First-principles data

We ran r2SCAN on monoclinic MgGaGeAs3 (Cc) (carriers: holes, per-atom: 0.1) and found that its superconducting Tc at 0.1 holes/atom (r2SCAN) is 2.6 K, its anisotropic Tc at a doping of 0.1 holes per atom (r2SCAN) is 2.7 K, its r2SCAN λep at a hole doping of 0.1 h⁺/atom is 0.60 and its ω_log (r2SCAN, 0.1 holes/atom) is 11.4 meV.